DFT results

Calculations on BaTb2O4 (Pnma) with r2SCAN yield a 44 component of the elastic stiffness tensor in Voigt notation of 62.2 GPa, a 55 component of the elastic stiffness tensor in Voigt notation of 59.8 GPa and a 66 component of the elastic stiffness tensor in Voigt notation of 56.0 GPa.
With r2SCAN, we obtain for monoclinic Al1 Ca3 Ga3 (C2/m, monoclinic) a 46 component of the elastic stiffness tensor in Voigt notation of 4.2 GPa.
With r2SCAN, we obtain for monoclinic O5 Sr1 Te2 (P2₁/c, monoclinic) a 11 component of the elastic stiffness tensor in Voigt notation of 69.3 GPa, a 12 component of the elastic stiffness tensor in Voigt notation of 7.4 GPa, a 13 component of the elastic stiffness tensor in Voigt notation of 22.6 GPa, a 22 component of the elastic stiffness tensor in Voigt notation of 42.7 GPa, a 23 component of the elastic stiffness tensor in Voigt notation of 7.6 GPa and a 33 component of the elastic stiffness tensor in Voigt notation of 50.9 GPa.
With r2SCAN+rVV10, we obtain for BaSr3Te4 (Pm-3m) a 11 component of the elastic stiffness tensor in Voigt notation of 86.1 GPa, a 12 component of the elastic stiffness tensor in Voigt notation of 10.1 GPa and a 44 component of the elastic stiffness tensor in Voigt notation of 14.7 GPa.
Calculations on Zr5CoBi3 (P63/mcm) with r2SCAN yield a 11 component of the elastic stiffness tensor in Voigt notation of 187 GPa, a 12 component of the elastic stiffness tensor in Voigt notation of 73.8 GPa, a 13 component of the elastic stiffness tensor in Voigt notation of 56.5 GPa, a 33 component of the elastic stiffness tensor in Voigt notation of 207 GPa and a 44 component of the elastic stiffness tensor in Voigt notation of 52.8 GPa.
Calculations on Al3O3(PO4) (R3m) with r2SCAN yield a 11 component of the elastic stiffness tensor in Voigt notation of 310 GPa, a 12 component of the elastic stiffness tensor in Voigt notation of 119 GPa, a 13 component of the elastic stiffness tensor in Voigt notation of 123 GPa, a 33 component of the elastic stiffness tensor in Voigt notation of 347 GPa, a 44 component of the elastic stiffness tensor in Voigt notation of 93.0 GPa and a 14 component of the elastic stiffness tensor in Voigt notation of -10.1 GPa.
Calculations on trigonal Mg2 O8 P2 Sr1 (P3̄, trigonal) with r2SCAN yield a 15 component of the elastic stiffness tensor in Voigt notation of -0.5 GPa.
Calculations on orthorhombic Ba2 In13 Ir4 (Cmc2₁, orthorhombic) with r2SCAN yield a 11 component of the elastic stiffness tensor in Voigt notation of 124 GPa, a 12 component of the elastic stiffness tensor in Voigt notation of 54.6 GPa, a 13 component of the elastic stiffness tensor in Voigt notation of 44.4 GPa, a 22 component of the elastic stiffness tensor in Voigt notation of 127 GPa, a 23 component of the elastic stiffness tensor in Voigt notation of 56.3 GPa and a 33 component of the elastic stiffness tensor in Voigt notation of 136 GPa.